Gd$_{3}$Co$_{7}$Ni$_{2}$B$_{6}$ (Cmmm, #65); PBEsol, Reuss's bound at 300 K; PBEsol Reuss bulk modulus K$_{R}$ at 300 K: 210.2 GPa
Li$_{6}$BeO$_{4}$ (P$\bar{4}$3m, #215); r2SCAN; calculated density: 2.08 g/cc; cohesive energy per atom: 4.37 eV per atom
hexagonal diamond Si (P6$_{3}$/mmc, #194), [1$\bar{1}$00]–[11$\bar{2}$0] shear strain: +2.25%; RPBE; lowest zone-center optical phonon frequency (negative if imaginary): 105.3 cm-1
RuRh (R-3m); RPBE; V/N: 14 Å^3/atom
Co2Cr3O8 (R-3m); r2SCAN; maximum on-site magnetic moment: 2.62 μB; saturation magnetisation μ_0M_s: 0.00 T; FM stabilisation energy against the most favourable competing order: -177 meV per magnetic atom
Ca8NiC (P-3m1); r2SCAN; maximum on-site magnetic moment: 0.60 μB; saturation magnetisation μ_0M_s: 0.00 T; absolute DOS spin polarization at E$_{F}$: 0.0 %; FM stabilisation energy against the most favourable competing order: -25 meV per magnetic atom
V(P$_{2}$)(PO$_{4}$) (P4/n, #85); r2SCAN+U; ΔH$_{f}$: -1.6 eV per atom
W$_{2}$MoS$_{3}$Se$_{3}$ (Cm, #8), 2D sheet, 2-layer; MACE-MPA-0+D3(BJ) (machine-learned potential); cleavage energy E$_{cl}$: 0.5 J m-2
SrPo (Fm$\bar{3}$m, #225); HSE06; calculated E$_{gap}$: 2.2 eV
NiTa$_{3}$S$_{6}$ (P6$_{3}$22, #182); r2SCAN+rVV10; calculated E$_{gap}$: 0.0 eV; vs lab value: band gap 0 eV (metallic, no gap)
Li$_{2}$RhAl (F$\bar{4}$3m, #216), fixed Li$_{2}$AgAl cell; PBEsol; lowest zone-center optical phonon frequency (negative if imaginary): 166.1 cm-1
Sb$_{2}$S$_{3}$ (P2$_{1}$/m, #11); r2SCAN+rVV10; low-frequency dielectric constant: 82; vs lab value: Sb2S3 (Pnma): static permittivity 180 (along c)
CsCuHfSe$_{3}$ (Cmcm, #63); DD-r2SCANH with spin-orbit coupling; DD-r²SCANH direct–fundamental gap difference E$_{g}$,dir − E$_{g}$: 0.00 eV
NbOCl$_{3}$ (P$\bar{4}$2$_{1}$m, #113); HSE06; calculated E$_{g}$^dir: 4.14 eV
LiCdGa (Cmcm, #63); r2SCAN; solar-weighted absorptance of a planar surface: 24 %; plasmonic figure of merit −ε′/ε″ at 300 nm: 1.47; reflectance (300 nm): 73 %; luminous transmittance in daylight (10 nm film): 27 %
Ta2B (I4/mcm); r2SCAN; solar-weighted absorptance of a planar surface: 44 %; plasmonic figure of merit −ε′/ε″ at 633 nm: 0.00; reflectance (633 nm): 53 %; 633 nm reflectivity contrast between light polarizations: 4 points; intermediate principal plasma energy normalized to the largest: 0.60